Calculated properties

Calculations on Zr2VO9P (Aem2) with r²SCAN, of the electrons alone, at long wavelengths yield a n of 1.932 and a birefringence magnitude of 0.183.